Calculations on Sr3SiO (space group Imma) with r²SCAN+rVV10 yield a percent change of axes for 1 percent of volume (a) of 0.34, a percent change of axes for 1 percent of volume (b) of 0.36 and a percent change of axes for 1 percent of volume (c) of 0.30. Calculations on KSc(SO4)2 (space group P-3m1) with r²SCAN (remark: has imaginary modes) yield a most imaginary phonon frequency of -79 cm-1, a highest phonon frequency of 1308 cm-1 and a highest longitudinal phonon frequency at gamma of 1308 cm-1. Calculations on wurtzite InSb with r²SCAN yield a lowest optical phonon at the zone centre (negative if imaginary) of 31.40 cm⁻¹. With r²SCAN, we obtain for Y4Ag3In (space group R-3m) a formation energy of -0.4 eV per atom.